{"compound": "hexagonal Ni1 O2 Pt1", "space_group": "P6_3/mmc", "method": "r2SCAN", "cell volume V (8 atoms) [Å³]": 85.12, "volume per atom [Å³]": 10.64}
{"compound": "rhombohedral Ag1 Co2 Cu3 Sn2", "space_group": "R3m", "method": "MACE-MPA-0 (machine-learned potential)", "cell volume V (hexagonal axes) [Å³]": 353.9, "number of atoms in the cell": 24}
{"compound": "tetragonal Ni1 Pt1 Si4", "space_group": "P4/mmm", "method": "r2SCAN", "cell volume V (6 atoms) [Å³]": 87.18, "volume per atom [Å³]": 14.53}
{"compound": "VCo2Rh", "space_group": "P4/mmm", "method": "r2SCAN", "cell volume V (Z = 1) [Å³]": 48.20}
{"compound": "tetragonal Ba4 Sn1", "space_group": "I4/m", "method": "TM", "cell volume V (Z = 2) [Å³]": 509.5}
{"compound": "ScInTe3", "space_group": "R3m", "method": "r2SCAN+rVV10", "cell volume V (hexagonal axes) [Å³]": 496.8, "number of formula units Z": 3}
{"compound": "tetragonal Bi2 Cl4 O2 Zn1", "space_group": "P-4m2", "method": "r2SCAN+rVV10", "cell volume V [Å³]": 184.2, "number of atoms in the cell": 9}
{"compound": "β-NaGaO2", "method": "PBE", "cell volume V [Å³]": 219.9, "number of formula units Z": 4}
{"compound": "trigonal As2 Ga3 N1", "space_group": "P3m1", "method": "HSEsol", "cell volume V [Å³]": 110.1, "number of atoms in the cell": 6}
{"compound": "monoclinic Hf1 S2 Se2 Ti1", "space_group": "P2/m", "method": "rev-vdW-DF2", "cell volume V [Å³]": 130.8, "number of formula units Z": 1}
{"compound": "monoclinic Cl2 Cs2 F4 Re1", "space_group": "C2/m", "method": "r2SCAN+rVV10", "cell volume V [Å³]": 402.8, "number of atoms in the cell": 18}
{"compound": "HgTe", "space_group": "F-43m", "method": "MACE-MPA-0 (machine-learned potential)", "cell volume V [Å³]": 296.5, "number of formula units Z": 4}